Computed values

We ran hybrid DFT (HSE06) on Ca3Pb2Se6Sn [C2/m, #12] (remark: doubtful: it includes the strain energy of another functional's geometry) and found that its energy of mixing from CaPbSe2 and CaSnSe2 in the P4/mmm structure is 0.703 meV/atom.